Simulation summary

Bi3CeS6 (P2_1/m); r²SCAN+rVV10; Ce 5d PDOS per atom integrated over occupied states: 1.7; Ce 4f PDOS per atom integrated over occupied states: 1.2; occupied Ce 4f band centre relative to the VBM: -0.24 eV; Bi 6s PDOS per atom integrated over occupied states: 1.9; occupied Bi 6s band centre relative to the VBM: -10.97 eV; Bi 6p PDOS per atom integrated over occupied states: 2.1
Hf$_2$VCr$_3$ (R$\bar{3}$m); DFT (r2SCAN); Hf 5d PDOS per atom integrated over occupied states: 3.1; centre of gravity of the occupied Hf 5d states with respect to the Fermi energy: -1.51 eV; V 3d PDOS per atom integrated over occupied states: 3.9; centre of gravity of the occupied V 3d states with respect to the Fermi energy: -1.31 eV; Cr 3d PDOS per atom integrated over occupied states: 5.1; centre of gravity of the occupied Cr 3d states with respect to the Fermi energy: -1.60 eV
KSn2 (P63/mmc); DFT (r2SCAN); K 3p PDOS per atom integrated over occupied states: 6.0; centre of gravity of the occupied K 3p states with respect to the Fermi energy: -15.08 eV; Sn 5s PDOS per atom integrated over occupied states: 1.6; centre of gravity of the occupied Sn 5s states with respect to the Fermi energy: -6.75 eV; Sn 5p PDOS per atom integrated over occupied states: 2.7; centre of gravity of the occupied Sn 5p states with respect to the Fermi energy: -2.48 eV
BaAgInF$_6$ (P312); DFT (r2SCAN); In 5p PDOS per atom integrated over occupied states: 0.5; occupied In 5p band centre relative to the VBM: -4.60 eV; F 2p PDOS per atom integrated over occupied states: 5.7; occupied F 2p band centre relative to the VBM: -3.57 eV
CsScSnI6 (P312); r²SCAN+rVV10; Cs 5p PDOS per atom integrated over occupied states: 6.0; occupied Cs 5p band centre relative to the VBM: -7.91 eV; Sc 3d PDOS per atom integrated over occupied states: 1.6; Sn 5s PDOS per atom integrated over occupied states: 2.0; occupied Sn 5s band centre relative to the VBM: -5.08 eV; Sn 5p PDOS per atom integrated over occupied states: 1.7
K$_3$La$_3$HfS$_8$ (R$\bar{3}$m); r²SCAN+rVV10; K 3p PDOS per atom integrated over occupied states: 6.0; occupied K 3p band centre relative to the VBM: -12.47 eV; La 5d PDOS per atom integrated over occupied states: 1.7; La 4f PDOS per atom integrated over occupied states: 0.2; occupied La 4f band centre relative to the VBM: -0.72 eV; Hf 5d PDOS per atom integrated over occupied states: 2.5
WCoRu$_2$ (P4/mmm); DFT (r2SCAN); W 5d PDOS per atom integrated over occupied states: 4.8; centre of gravity of the occupied W 5d states with respect to the Fermi energy: -3.49 eV; Co 3d PDOS per atom integrated over occupied states: 7.8; centre of gravity of the occupied Co 3d states with respect to the Fermi energy: -2.15 eV; Ru 4d PDOS per atom integrated over occupied states: 7.2; centre of gravity of the occupied Ru 4d states with respect to the Fermi energy: -3.14 eV
Y$_3$RuN (Cmcm); DFT (r2SCAN); Y 4d PDOS per atom integrated over occupied states: 1.8; centre of gravity of the occupied Y 4d states with respect to the Fermi energy: -2.15 eV; Ru 4d PDOS per atom integrated over occupied states: 7.6; centre of gravity of the occupied Ru 4d states with respect to the Fermi energy: -1.78 eV; N 2p PDOS per atom integrated over occupied states: 4.2; centre of gravity of the occupied N 2p states with respect to the Fermi energy: -3.34 eV
MgCrV(PO$_4$)$_2$F$_2$ (P$\bar{1}$); r²SCAN+U; O 2p PDOS per atom integrated over occupied states: 5.1; occupied O 2p band centre relative to the VBM: -4.32 eV; F 2p PDOS per atom integrated over occupied states: 5.7; occupied F 2p band centre relative to the VBM: -5.95 eV
La$_3$RuAl$_3$Ge$_2$ (P$\bar{6}$2m); DFT (r2SCAN); La 5d PDOS per atom integrated over occupied states: 2.2; centre of gravity of the occupied La 5d states with respect to the Fermi energy: -2.37 eV; La 4f PDOS per atom integrated over occupied states: 0.2; centre of gravity of the occupied La 4f states with respect to the Fermi energy: -1.66 eV; Ru 4d PDOS per atom integrated over occupied states: 7.4; centre of gravity of the occupied Ru 4d states with respect to the Fermi energy: -2.00 eV
SrNi4Al8 (I4/mmm); DFT (r2SCAN); Ni 3d PDOS per atom integrated over occupied states: 8.9; centre of gravity of the occupied Ni 3d states with respect to the Fermi energy: -2.20 eV; Al 3p PDOS per atom integrated over occupied states: 2.4; centre of gravity of the occupied Al 3p states with respect to the Fermi energy: -3.75 eV
NiCoAsO$_6$ (P$\bar{3}$1c); r²SCAN+U; As 4p PDOS per atom integrated over occupied states: 1.1; centre of gravity of the occupied As 4p states with respect to the Fermi energy: -5.97 eV; O 2p PDOS per atom integrated over occupied states: 4.9; centre of gravity of the occupied O 2p states with respect to the Fermi energy: -3.44 eV